First-principles data

Task: estimate the DFT-r2SCAN result for vanadium substituting for Cu in stannite-type copper zinc tin sulfide (1 in 8).
Answer: lattice constant a 5.462 Å, lattice constant c 10.85 Å, mean distance from the doped site to its 4 nearest neighbours 2.363 Å and change in volume per atom 2.070 %

Task: estimate the r2SCAN+rVV10 result for KBa2AsO in Pnma, orthorhombic.
Answer: magnetic moment 0.0 μB per atom

Q: What does DFT-r2SCAN give for the (100) surface of CaLa3O4Se3 in Amm2, orthorhombic (top layer half a plane of LaOSe, then LaO)?
A: The surface energy is 0.7 J/m².

Q: What does DFT-r2SCAN give for La2Pd3ZnAs4 in P-4m2?
A: The unscreened plasma energy of free electrons is 3.19 eV, the least unscreened plasma energy over polarisations is 2.12 eV, the lowest plasmon is 14.55 eV, the sunlight absorbed by an opaque piece is 47 %, the daylight through a 10 nm film is 27 % and the width of hyperbolic range is 0.00 eV.

Task: estimate the DFT-HSE06 result for the (210) surface of MgCd3Te4 in P-43m, cubic (top layer half a plane of Cd, then half a plane of Te, Mg (out of MgCd) and 2 Te, from the bulk band edges).
Answer: surface electron affinity 3.7 eV

Q: What does DFT-r2SCAN give for Cr3Fe3GeAs2 in P-62m, hexagonal?
A: The interband ε2 (3 eV) is 12 and the interband ε2 (5 eV) is 9.8.

Q: What does DFT-r2SCAN give for ScNb2Rh9 in P4/mmm?
A: The mean interband ε2 from 800 to 2500 nm is 43.

Task: estimate the DFT-r2SCAN result for CoRhTe4 in P2_1/c, monoclinic.
Answer: mean Bader charge (Co) 0.32 e, mean Bader charge (Rh) -0.16 e and mean Bader charge (Te) -0.04 e